crystal & space group & theory & result \\
\hline
YFBr2 & No. 194 & DFT (LDA) & unit cell volume (Z = 2) 177.7 Å³ \\
Sr2Lu6O11 & No. 1 & DFT-r2SCAN & unit cell volume (57 atoms) 779.2 Å³ \\
L10 NiCu & No. 123 & DFT (LDA) & unit cell volume 20.88 Å³; number of atoms in the cell 2; volume per atom 10.44 Å³ \\
TaMoS2Te2 & No. 187 & r2SCAN+D3(BJ) & unit cell volume (6 atoms) 132.5 Å³ \\
Hf2Pt & No. 139 & DFT-r2SCAN & unit cell volume (Z = 2) 115.4 Å³ \\
La3PdPtGe4 & Cm & DFT-PBEsol & unit cell volume 404.1 Å³; number of formula units Z 2; volume per atom 22.45 Å³ \\
RhPt4Cu5 & No. 2 & DFT-r2SCAN & unit cell volume 134.0 Å³; number of formula units Z 1; volume per atom 13.40 Å³ \\
CoMn2WO6 & No. 146 & r2SCAN+U & unit cell volume (hexagonal axes) 338.1 Å³; number of atoms in the cell 30; volume per atom 11.27 Å³ \\
Mo2Ru2CoIrSi6 & No. 42 & DFT-PBEsol & unit cell volume (48 atoms) 719.5 Å³; volume per atom 14.99 Å³ \\
TiNb3C2P2 & No. 156 & HSE12s+SOC & unit cell volume (8 atoms) 104.4 Å³ \\
Cs2Au2I3Cl3 & No. 42 & DFT-PBE & unit cell volume 1599 Å³; number of formula units Z 4 \\
LaPO4 & I41/a & DFT-r2SCAN & unit cell volume (Z = 4) 296.9 Å³ \\
Li7Be4Mo9Si14N36 & Cm & r2SCAN+rVV10 & unit cell volume (Z = 2) 1327 Å³ \\
AlBAs2 & No. 160 & PET-OMat-S (machine-learned potential) & unit cell volume (hexagonal axes, 12 atoms) 224.7 Å³; volume per atom 18.73 Å³ \\
NiTcF6 & R-3 & r2SCAN+U & unit cell volume (hexagonal axes, 24 atoms) 297.6 Å³ \\
MgZnO2 & No. 194 & DFT-r2SCAN & unit cell volume (8 atoms) 96.40 Å³ \\